Compound & Symmetry & Method & B_0 [GPa] \\
\hline
cubic AgRuP & F-43m, No. 216 & PET-OMat-S (machine-learned potential) & 152 \\